Task: estimate the r2SCAN+rVV10 result for In<sub>2</sub>SiTe in No. 122.
Answer: unit cell volume 503.7 Å³, number of atoms in the cell 16 and volume per atom 31.48 Å³

Q: What does r2SCAN+rVV10 give for AgCd<sub>3</sub>GaS<sub>5</sub> in No. 1?
A: The unit cell volume is 469.8 Å³ and the number of formula units Z is 2.

Task: estimate the r²SCAN result for Al<sub>5</sub>Ga<sub>3</sub>P<sub>6</sub>Sb<sub>2</sub> in No. 8.
Answer: unit cell volume 716.8 Å³ and number of atoms in the cell 32

Q: What does r²SCAN give for Ag<sub>2</sub>Al<sub>2</sub>Se<sub>3</sub>Te in No. 6?
A: The unit cell volume is 212.7 Å³, the number of formula units Z is 1 and the volume per atom is 26.59 Å³.

Task: estimate the PET-OMat-S (machine-learned potential) result for Mn5Si3-type Si<sub>3</sub>V<sub>5</sub>.
Answer: unit cell volume 212.1 Å³ and number of atoms in the cell 16

Task: estimate the r²SCAN result for CuMnO<sub>3</sub> in No. 204.
Answer: unit cell volume 382.0 Å³ and number of atoms in the cell 40

Task: estimate the GGA-PBEsol result for O<sub>3</sub>SnSr in No. 148.
Answer: unit cell volume (hexagonal axes) 440.9 Å³ and number of atoms in the cell 30

Task: estimate the optB88-vdW result for WTe2 in R3m.
Answer: unit cell volume (hexagonal axes) 243.6 Å³ and number of atoms in the cell 9